Calculated properties

crystal	symmetry	method	result
Te2O3F2	P-1, triclinic	HSE06	theoretical least direct gap 4.81 eV
GaN: GaN with 2 Mg added, and 2 Ga and 1 N removed, in charge state −1, structure fe4d40	-	r2SCAN	energy from the start -0.58 eV